First-principles data

Fe7 Ge6 Ta4 in #229 / r2SCAN meta-GGA / germanium 4p occupation number per atom: 3.1 / barycentre of the filled part of the Ge 4p band referenced to the Fermi energy: -4.36 eV
Er1 Rb1 S2 in #166 / DD-r²SCANH (remark: 4f levels left out) / computed band gap: 3.99 eV
Al1 Ge3 Ni4 Sr2 in #115 / r2SCAN meta-GGA / rigidity modulus: 41.6 GPa / Young's modulus of elasticity: 108 GPa / Poisson's ratio: 0.30 / ρ$_{calc}$: 6.29 g/cm^3 / bulk modulus: 92.4 GPa / universal anisotropy index A^U: 0.69
Cu5Zn2Al, (100) film, about 7 Å thick ({110} on the underlying tetragonal axes), with Sn for the outermost Al / GAM / WF: 4.25 eV
Cu1 O1 Pd1 Se1 (211) surface in #129, a half-occupied layer of Cu termination above PdO / r2SCAN meta-GGA / out-of-plane displacement of outer copper atoms (positive away from the slab centre): -1.65 Å
Pb4 S1 Se2 Te1 in #10, -0.8% biaxial strain in the (001) plane / r2SCAN meta-GGA / computed band gap: 0.38 eV
strontium arsenate in #166, CB electrons / r²SCAN+SOC / S (300 K, doping 1e+18 cm⁻³): -384 μV K⁻¹ / S (300 K, doping 1e+19 cm⁻³): -195 μV K⁻¹ / S (300 K, doping 1e+20 cm⁻³): -59 μV K⁻¹
copper(I) dicyanamide in #63, +2% biaxial strain in the (001) plane / r²SCAN+D3(BJ) / total energy per atom referenced to zero strain: 0.948 meV atom⁻¹ / average in-plane stress (tensile positive): 0.556 GPa